## NaMg4Pd5 [P4/mmm, No. 123]
PBEsol results
unit cell volume (Z = 1): 160.6 Å³

## Ti2Pt2S7Se [Cm]
PBE results
unit cell volume (24 atoms): 483.9 Å³

## Cu6GaSi [P-6m2, No. 187]
r2SCAN results
unit cell volume: 95.12 Å³
number of atoms in the cell: 8

## SrPtSb2 [Cmcm]
r2SCAN+rVV10 results
unit cell volume (16 atoms): 425.0 Å³

## Y2IrAuC [P4/mmm, No. 123]
r2SCAN+SOC results
unit cell volume: 95.99 Å³
number of atoms in the cell: 5

## MoIr [P-6m2, No. 187]
PBEsol results
unit cell volume: 29.12 Å³
number of formula units Z: 1

## UB4 [P4/mbm]
r2SCAN results
unit cell volume: 202.0 Å³
number of atoms in the cell: 20

## SiP [R-3m]
r2SCAN+rVV10 results
unit cell volume (hexagonal axes): 244.8 Å³
number of formula units Z: 6